Calculated properties

Formula, Symmetry, Theory, Result
PtAuZn, No. 38, DFT-r2SCAN, volume of the conventional unit cell 184.7 Å³; number of formula units Z 4; volume per atom 15.39 Å³
AlTi2N3, Cmcm, DFT-r2SCAN, unit-cell volume 231.1 Å³; number of formula units Z 4
Nb8CN7, No. 164, DFT-PBE, cell volume (16 atoms) 172.2 Å³; volume per atom 10.76 Å³
Pb4C3Ge, No. 38, PET-MAD-S 1.6 (machine-learned potential), volume of the unit cell 353.1 Å³; number of formula units Z 2
SrAgLiSi2, No. 119, SevenNet-l3i5 (machine-learned potential), volume of the unit cell 204.7 Å³; number of atoms in the cell 10
CdHgO2, P63/mmc, r2SCAN+D3(BJ)-ATM, conventional cell volume 130.1 Å³; number of formula units Z 2
CaSn4S5, No. 71, r2SCAN+rVV10, unit cell volume (20 atoms) 482.0 Å³; volume per atom 24.10 Å³
MgCd3Te4, P-43m, PET-MAD-S 1.6 (machine-learned potential), cell volume 278.1 Å³; number of formula units Z 1; volume per atom 34.76 Å³
Ga2AlB2P5, No. 8, DFT-r2SCAN, cell volume (Z = 2) 331.2 Å³
TiSnSe4, No. 156, SevenNet-l3i5+D3(BJ) (machine-learned potential), unit-cell volume 141.5 Å³; number of formula units Z 1; volume per atom 23.58 Å³
Ti2NbSn, Fm-3m, DFT (LDA), unit cell volume 269.2 Å³; number of formula units Z 4
InGaPSb, No. 160, DFT-PBE, cell volume (hexagonal axes) 337.5 Å³; number of formula units Z 3